First-principles data

PET-MAD-S 1.6 (machine-learned potential) gives Hf$_{4}$Zr$_{4}$C$_{4}$N (space group #12) a cell volume V (26 atoms) of 401.4 Å³ and a volume per atom of 15.44 Å³.

r2SCAN predicts that Ba4PtIn (space group P21/m) has a volume of the conventional unit cell (12 atoms) of 494.0 Å³.

mBEEF predicts that Ga$_{4}$NPAs$_{2}$ (space group #121) has a conventional cell volume of 302.5 Å³ and a number of formula units Z of 2.

r2SCAN+rVV10 predicts that Bi$_{3}$SBr$_{3}$ (space group #12) has a cell volume V of 897.4 Å³ and a number of formula units Z of 4.